- Mg2Mo3O8 (P6_3mc, hexagonal), valence-band holes: HSE06 + spin-orbit coupling (remark: The holes are so heavy that they may hop rather than move in bands, which the calculation assumes) highest power factor over relaxation time (300 K) 7.9 ×10¹⁰ W/(m K² s), highest power factor over relaxation time (600 K) 6.7 ×10¹⁰ W/(m K² s), highest power factor over relaxation time (900 K) 5.3 ×10¹⁰ W/(m K² s)
- Lu3NiGa5 (P-62m, hexagonal): DFT (r2SCAN) interband ε2 (0.5 eV) 33, interband ε2 (0.75 eV) 29, interband ε2 (1 eV) 26, interband ε2 (1.25 eV) 22, interband ε2 (1.5 eV) 25, interband ε2 (2 eV) 26
- MgFe2SnO6 (R3, rhombohedral): r2SCAN+U field gradient Vzz (Mg) 0.53 ×10²¹ V/m², field gradient's asymmetry (Mg) 0.00, quadrupole coupling size (Mg) 2.55 MHz, highest NQR line (Mg) 0.766 MHz, field gradient Vzz (Sn) 3.17 ×10²¹ V/m², field gradient's asymmetry (Sn) 0.00
- HfMoFeCo3Al2 (Pmm2, orthorhombic), double counting: fixed, bands: pbesol, kelvin: 600: PBEsol+DMFT at 600 K with a fixed double counting, paramagnetic paramagnet's gap by DMFT 0.0 eV, mass enhancement by DMFT 1.88, electronic heat capacity coefficient γ by DMFT, per formula unit 45.9 mJ/(mol K²), paramagnet's largest lasting local moment along one axis by DMFT 0.53 μB, largest instantaneous local moment along one axis by DMFT 1.75 μB
- K2NaUTe4 (P2/m, monoclinic): r2SCAN+rVV10 sizes of spin moments (with spin-orbit coupling, U) 1.55 μB
- Hf2Ta5 (I4/mmm, tetragonal): MACE-MPA-0 (machine-learned potential) lowest optical phonon at the zone centre (negative if imaginary) 46.53 cm⁻¹
- Hf2Pd9Au (P4/mmm, tetragonal): DFT (r2SCAN) elastic constant (C11) 246 GPa, elastic constant (C12) 149 GPa, elastic constant (C13) 150 GPa, elastic constant (C33) 243 GPa, elastic constant (C44) 90.8 GPa, elastic constant (C66) 100 GPa
- C18H18Br2N2O2 (P-1, triclinic), at p = 2 GPa: rVV10 (remark: doubtful) mean electron effective mass 3.64 m_e
- MgBeSe2 (I-42d), at 300 K: DFT (r2SCAN) frequency below which heat is carried (50%) 59 cm-1, frequency below which heat is carried (90%) 133 cm-1
- AgAsS2 (R-3): DFT (r2SCAN) Frohlich mass (hole) 2.0 m_e, Frohlich mass (electron) 2.5 m_e
- benitoite-type BaSi4O9, calculated at 600 K: DFT (r2SCAN) frequency below which heat is carried (50%) 127 cm-1, frequency below which heat is carried (90%) 432 cm-1
- Fe6IrGe (R-3m, rhombohedral): DFT (r2SCAN) states at the Fermi level per eV per atom of its element (Fe 3d) 0.65, states at the Fermi level per eV per atom of its element (Ir 5d) 0.26, states at the Fermi level per eV per atom of its element (Ge 4s) 0.064, states at the Fermi level per eV per atom of its element (Ge 4p) 0.26
- YMn3Ga4O12 (Im-3, cubic): DFT (PBEsol) (remark: not the ground state) bulk modulus 212 GPa
- LaMgAuAl2 (Imm2, orthorhombic): DFT (r2SCAN) reflectance (450 nm) 56 %, reflectance (550 nm) 59 %, reflectance (633 nm) 60 %, reflectance (650 nm) 60 %
- CaZnOSe (P63mc): DFT (r2SCAN) formation energy -2.01 eV/atom
- Zr2CoRh (Pmn2_1, orthorhombic): DFT (r2SCAN) mean Bader basin volume (Zr) 14.3 Å³, mean Bader basin volume (Co) 18.0 Å³, mean Bader basin volume (Rh) 22.5 Å³